DFT results

PBEsol+DMFT gives Ta5VPd2 in P-4m2 an electronic heat capacity coefficient of 25.304 mJ/(mol K²).